DFT results

Task: estimate the r²SCAN+rVV10 result for LiCa2Br5 [Cmcm, no. 63].
Answer: effective mass of electrons 1.40 m0

Task: estimate the DFT-r2SCAN result for Sc3B5O12 [Pmna].
Answer: B/G 1.75, longitudinal wave speed cL 10.0 km s⁻¹, transverse elastic wave velocity vt 5.70 km s⁻¹, average speed of sound 6.34 km s⁻¹, Debye temperature 927 K and glass limit of κ_lat 2.9 W/m-K

Q: What does r²SCAN+rVV10 give for C11H13F3O7 [P2_1, no. 4]?
A: The formation energy per atom is -0.68 eV per atom.

Task: estimate the DFT-r2SCAN result for Y2RhGa3 [P6_3/mmc, no. 194].
Answer: size of the Ga NMR quadrupolar coupling CQ 30.4 MHz and max. NQR freq. (Ga) 15.5 MHz

Q: What does DFT-r2SCAN give for La2ScMg6 [P6/mmm, no. 191]?
A: The resistivity–mean free path product along the worst axis is 24.8 ×10⁻¹⁶ Ω m².

Task: estimate the DFT-r2SCAN result for BaNi2As4 [Immm, no. 71].
Answer: formation energy per atom -0.55 eV per atom

Q: What does DFT-HSE06 give for FrIF4 [I4/mcm, no. 140]?
A: The calculated direct band gap is 4.67 eV, the calculated band-gap energy (incl. SOC) is 4.54 eV and the calculated min. direct gap (incl. SOC) is 4.64 eV.

Task: estimate the DFT-r2SCAN result for Au5InSb [P4/mmm, no. 123].
Answer: Vzz(In) 0.56 ×10²¹ V/m², electric field gradient asymmetry η at the indium nucleus 0.00, size of the In NMR quadrupolar coupling CQ 10.5 MHz, max. NQR freq. (In) 1.76 MHz, Vzz(Sb) 8.96 ×10²¹ V/m² and electric field gradient asymmetry η at the antimony nucleus 0.00